DFT results

Al2GaP2As in P3m1, #156 by PBEsol -> conventional cell volume 126.8 Å³, number of formula units Z 1
A15 Ta3Sn by r2SCAN -> volume of the conventional unit cell (8 atoms) 148.4 Å³
niobium monophosphide in Fm-3m, #225 by r²SCAN+rVV10 -> cell volume (Z = 4) 129.2 Å³, volume per atom 16.15 Å³
LaCuZnAsP in P3m1, #156 by r2SCAN -> unit cell volume 101.2 Å³, number of formula units Z 1, volume per atom 20.25 Å³
L12 scandium trialuminide by PET-OMat-S (machine-learned potential) -> volume of the conventional unit cell 69.18 Å³, number of atoms in the cell 4
HfNiGe in F-43m, #216 by r2SCAN -> cell volume 197.0 Å³, number of formula units Z 4, volume per atom 16.42 Å³
In2CaGe in Fm-3m by r2SCAN -> volume of the conventional unit cell 406.5 Å³, number of formula units Z 4, volume per atom 25.41 Å³
Ba5SrLu4O10Te2 in I4mm by BEEF-vdW -> cell volume V 916.3 Å³, number of atoms in the cell 44